- Rb2NaCdF6 in Fm-3m: r2SCAN meta-GGA nearest neighbours (Cd–F) 2.12 Å, nearest neighbours (Na–F) 2.23 Å, nearest neighbours (Rb–F) 3.08 Å
- rhombohedral CaTi4S8 in R-3m, rhombohedral: r2SCAN meta-GGA nearest neighbours (Ti–S) 2.42 Å, nearest neighbours (Ca–S) 2.67 Å
- rhombohedral Y3Co7Si2 in R-3m, rhombohedral: r2SCAN meta-GGA nearest neighbours (Co–Si) 2.31 Å, nearest neighbours (Co–Co) 2.48 Å, nearest neighbours (Y–Co) 2.94 Å, nearest neighbours (Y–Si) 2.97 Å
- monoclinic BaYCo4O7 in Cc, monoclinic: r²SCAN+U nearest neighbours (Co–O) 1.84 Å, nearest neighbours (Y–O) 2.21 Å, nearest neighbours (Ba–O) 2.72 Å
- NaScW2O8 in P2/c: r2SCAN meta-GGA nearest neighbours (W–O) 1.73 Å, nearest neighbours (Sc–O) 2.03 Å, nearest neighbours (Na–O) 2.33 Å
- tetragonal Rb6Au4F in P4/mnc, tetragonal: r2SCAN meta-GGA nearest neighbours (Rb–F) 2.67 Å, nearest neighbours (Au–Au) 2.86 Å
- tetragonal LaAuOTe in P4/nmm, tetragonal: r2SCAN meta-GGA nearest neighbours (La–O) 2.41 Å, nearest neighbours (Au–Te) 2.90 Å
- monoclinic LiCo2O4 in P2/m, monoclinic: r²SCAN+U nearest neighbours (Co–O) 1.86 Å, nearest neighbours (Li–O) 2.10 Å
- orthorhombic Mg2Rh3Sn in Cmmm, orthorhombic: r2SCAN meta-GGA nearest neighbours (Rh–Sn) 2.68 Å, nearest neighbours (Mg–Rh) 2.70 Å
- tetragonal HfCu4Zn4 in I4/mmm, tetragonal: r2SCAN meta-GGA nearest neighbours (Cu–Cu) 2.53 Å, nearest neighbours (Cu–Zn) 2.64 Å, nearest neighbours (Hf–Cu) 2.70 Å
- monoclinic Ba2CrF6 in P2_1/c, monoclinic: r²SCAN+U nearest neighbours (Cr–F) 1.97 Å, nearest neighbours (Ba–F) 2.63 Å
- monoclinic LaGeTe3 in P2_1/c, monoclinic: r²SCAN+rVV10 nearest neighbours (Ge–Ge) 2.42 Å, nearest neighbours (Ge–Te) 2.56 Å, nearest neighbours (La–Te) 3.25 Å
- LiBaBiCl6 in P312: r²SCAN+rVV10 nearest neighbours (Li–Cl) 2.57 Å, nearest neighbours (Bi–Cl) 2.71 Å, nearest neighbours (Ba–Cl) 3.07 Å
- orthorhombic KCaPdF6 in Imma, orthorhombic: r2SCAN meta-GGA nearest neighbours (Pd–F) 1.95 Å, nearest neighbours (Ca–F) 2.21 Å, nearest neighbours (K–F) 2.78 Å
- monoclinic Zr8ON2 in C2/m, monoclinic: r2SCAN meta-GGA nearest neighbours (Zr–N) 2.18 Å, nearest neighbours (Zr–O) 2.23 Å
- FeScF5 in P21/c: r²SCAN+U nearest neighbours (Fe–F) 1.94 Å, nearest neighbours (Sc–F) 1.99 Å